Y$_3$Rh$_4$P$_4$ [Immm]
functional: DFT-r2SCAN
ΔE$_f$: -1.29 eV/atom

C$_{15}$H$_{20}$Cl$_2$SiZr [P$\bar{1}$]
functional: r2SCAN+rVV10
ΔE$_f$: -0.26 eV/atom

WTaRh$_6$ [P$\bar{6}$m2]
functional: DFT-HSE06
remark: doubtful: it includes the strain energy of another functional's geometry
ΔE$_f$: -0.56 eV/atom

Ti4CrC2N3 [R3m]
functional: PET-OMat-S (machine-learned potential)
ΔE$_f$: -1.17 eV/atom